GGA-PBEsol gives AlYBaO4 in Imma an effective mass of electrons of 0.49 m_e.
RPA+ on HSE06's orbitals gives migration of the oxygen vacancy in rhombohedral lanthanum aluminium oxide (q=+2) (remark: not checked against measurements) a 2NN hop barrier (d = 2.70 Å) of 0.79 eV.
r2SCAN meta-GGA predicts that TmRuB2 in Pnma (remark: metallic, and in good metals electrons carry most of the heat) has a K/G of 1.66, a speed of sound (longitudinal) of 6.02 km/s, a transverse wave speed c_T of 3.48 km/s, a mean sound velocity v_m of 3.86 km/s, a T_D of 502 K and a minimum lattice contribution to the thermal conductivity of 1.4 W/mK.
r2SCAN meta-GGA predicts that Ruddlesden-Popper HfSr2O4 in I4/mmm has a conduction-band Fröhlich electron–phonon coupling constant of 3.32, an E_b (electron polaron) of 187 meV, a Fröhlich electron-phonon coupling parameter for holes of 5.64 and a mean energy of the longitudinal polar phonons of 53 meV.
r²SCAN + spin-orbit coupling gives Fe8Hf3Ge in R3m a magnetocrystalline energy of -0.033 meV per magnetic atom and a spin contribution to the magnetization of 1.10 T.
r2SCAN meta-GGA gives W2TiSi6 in C222 an absorption cross section per unit volume of a small sphere in water from 400 to 700 nm of 7.1 μm²/μm³ and an absorption cross section per unit volume of a small sphere in water from 700 to 1350 nm of 2.7 μm²/μm³.
PBEsol + spin-orbit coupling gives Ni2ZrSn in Fm-3m a plasma frequency of 3.9 eV, a ⟨v_F²⟩^(1/2) of 0.42 ×10⁶ m/s, an electronic density of states N(E_F) for both spin directions of 0.51 per eV per atom, an electron-phonon interaction constant λ_el-ph of 0.73, an electron–phonon transport coupling constant λ_tr of 0.78 and a median phonon energy weighted by α_tr²F(ω)/ω of 7.6 meV.
r²SCAN+rVV10 predicts that iodyl disulfate in P21/c has a formation energy relative to the convex hull of 0.0 meV/atom, an atomization energy per atom of 3.50 eV/atom, a mass density of 4.02 g cm⁻³ and a formation energy with SOC of -0.800 eV/atom.
r2SCAN meta-GGA gives Al2GaRh2NiTi3 in Amm2 an ε_2^inter(0.5 eV) of 22, an ε_2^inter(0.75 eV) of 35, an ε_2^inter(1 eV) of 56, an ε_2^inter(1.25 eV) of 44, an ε_2^inter(1.5 eV) of 34 and an ε_2^inter(2 eV) of 27.
r2SCAN meta-GGA gives ScCoRhSn in F-43m a normalized volume derivative of the magnetic moment, (V/M)(dM/dV) of 0.96 and a B of 147 GPa.
r²SCAN+rVV10 predicts that C5H12CdCl3N in Cc has a formation energy relative to the convex hull of 54 meV/atom, an atomization energy per atom of 3.94 eV/atom and a mass density of 2.20 g cm⁻³.
r2SCAN meta-GGA gives cubic Laves phase lanthanum dialuminide a mean linear thermal expansion coefficient at room temperature within the full quasi-harmonic approximation (r2SCAN) of 12.2 10⁻⁶/K and a proportion of the positive part of the thermal expansion coefficient α at room temperature cancelled by phonons with Grüneisen parameter γ < 0, from the r2SCAN functional of 0.00 %.
r2SCAN meta-GGA predicts that ScY3O6 in Ia-3 has an E_f of -3.84 eV/atom.
r²SCAN shifted to the HSE06 gap gives Zn2HgRb3F9 in P-3m1 an absorption threshold for vertical transitions at α = 1 μm⁻¹ of 5.26 eV, a calculated blueshift of the absorption onset from the bandgap of 1.02 eV, an absorption threshold for vertical transitions at α = 10 μm⁻¹ of 6.21 eV, an α at 589 nm (direct transitions only) of 0.00 per μm and an ideal solar cell efficiency for a 0.5 μm thick absorber with direct absorption only of 0.0 %.
r2SCAN meta-GGA gives In5RhHf in P4/mmm a worst-axis ρ_0λ of 26.6 ×10⁻¹⁶ Ω m².
r²SCAN with HSE06 band edges predicts that chromium incorporated on the tin sublattice (Cr_Sn) in Sn2Be2As3P in C2 has a no-phonon line energy for electron trapping by the defect in charge state 0 of 0.71 eV, a d_FC (electron capture, initial charge state 0) of 0.19 eV, an average vibrational quantum for electron capture by a centre of charge 0 of 34 meV, a Huang–Rhys factor S (lower bound, electron capture, q = 0) of 5.5, a classical electron capture barrier for charge state 0 of 0.36 eV and a PL band maximum ħω_max for radiative capture of a CBM electron in charge state 0 of 0.52 eV.
r2SCAN meta-GGA gives the (1-12) surface of SrYMgTaO6 in P-1 an E_surf of 1.32 J m-2.
r2SCAN meta-GGA predicts that AlTi3B4 in Pmmm has a lightness in the CIE L*a*b* color space of 76, a CIELAB a* of 2, a CIELAB b* (+ yellow, − blue) of 3 and a CIE 1976 a,b chroma of 3.
r2SCAN meta-GGA predicts that PdNi4 in Immm has an intraband plasma frequency of 6.54 eV, an rms electron group velocity at E_F of 3.99 ×10⁵ m/s, a λ × ρ_0 of 6.00 ×10⁻¹⁶ Ω m², a plasma frequency along the direction where it is lowest of 6.28 eV, a maximum plasma frequency of 6.91 eV and a resistivity × MFP along the best axis of 5.06 ×10⁻¹⁶ Ω m².
r2SCAN meta-GGA predicts that Cd2Ho in P6/mmm has a D(E_F) of 0.64 per eV per atom.
r2SCAN meta-GGA predicts that GaScYLaC in Pmmm ((001) plane strained biaxially by -0.8%) has a cell parameter a of 4.500 angstrom, a unit-cell edge length b of 4.963 angstrom, a cell length c of 15.19 angstrom, a mass density of 5.206 g cm⁻³, an avg. NN distance r_NN of 2.567 angstrom and a shortest bond length from Sc to its first coordination sphere of 2.250 angstrom.
HSE06 + spin-orbit coupling predicts that electron carriers in K2NiF4-type ZrBa2S4 has a thermoelectric power (TEP) at room temperature with doping of 1e+18 per cubic centimetre of -450 uV/K, a thermoelectric power (TEP) at room temperature with doping of 1e+19 per cubic centimetre of -252 uV/K and a thermoelectric power (TEP) at room temperature with doping of 1e+20 per cubic centimetre of -70 uV/K.
r²SCAN+rVV10 shifted to the HSE06 gap predicts that Cs6Br2ClF3 in C2/m has an absorption threshold for vertical transitions at α = 1 μm⁻¹ of 5.87 eV, a calculated blueshift of the absorption onset from the bandgap of 0.13 eV, an absorption threshold for vertical transitions at α = 10 μm⁻¹ of 6.56 eV, an α at 589 nm (direct transitions only) of 0.00 per μm and an ideal solar cell efficiency for a 0.5 μm thick absorber with direct absorption only of 0.0 %.
r2SCAN meta-GGA predicts that GdCl2F in C2/c has a ΔE to next VB (same spin) of 0.00 eV.
r2SCAN meta-GGA predicts that Al4Ga3InAs8 in R3m (remark: without LO-TO splitting) has a highest-frequency Γ mode without LO–TO splitting of 387 cm⁻¹.
r²SCAN+rVV10 gives C16H11NO3 in P-1 a formation energy relative to the convex hull of 256 meV/atom, an atomization energy per atom of 5.36 eV/atom and a mass density of 1.48 g cm⁻³.
HSE06 hybrid DFT gives Ti4Fe3CaO12 in Im-3 a calculated energy gap of 2.02 eV.
r2SCAN meta-GGA predicts that the Mössbauer signal from 119Sn nuclei in SnGaPdSr in R3m has a Sn isomer shift relative to CaSnO3 or SnO2 of 1.99 mm/s, a quadrupole splitting ΔE_Q of Sn of 0.14 mm/s, a V_zz(Sn) of -1.71 ×10²¹ V/m² and an EFG asymmetry parameter η at the Sn site of 0.00.
r2SCAN meta-GGA predicts that hafnium zirconate in P-1 has a mean on-site interatomic force constant (IFC) for Hf of 371 N/m, a mean on-site interatomic force constant (IFC) for Zr of 365 N/m and a mean on-site interatomic force constant (IFC) for O of 222 N/m.
SevenNet-l3i5 (machine-learned potential) gives Co2TaB2 in I4/mmm ((110) plane strained biaxially by -2.25%) a lowest Γ-point phonon frequency excluding acoustic modes (imaginary reported as negative) of 138.1 cm⁻¹.
r²SCAN+rVV10 predicts that amorphous Al85Si15 oxynitride with 50% N (remark: a learned potential made the glass) has an isochoric specific heat capacity from harmonic phonons at 100 K of 0.199 kJ/(kg K), an isochoric specific heat capacity from harmonic phonons at 150 K of 0.368 kJ/(kg K), an isochoric specific heat capacity from harmonic phonons at 200 K of 0.523 kJ/(kg K), an isochoric specific heat capacity from harmonic phonons at 250 K of 0.654 kJ/(kg K), an isochoric specific heat capacity from harmonic phonons at room temperature of 0.760 kJ/(kg K) and an isochoric specific heat capacity from harmonic phonons at 400 K of 0.908 kJ/(kg K).
r2SCAN meta-GGA gives In3SbS4 in P21/m a mass density of 4.71 g cm⁻³, a decomposition energy (negative if stable) of 22 meV/atom and an atomization energy per atom of 3.34 eV/atom.